* Ag4CuNiSn2 (space group No. 6), uniaxially strained by +1% along [100]: PBEsol DOS near EF (about ±0.2 eV) 0.361 states/eV per atom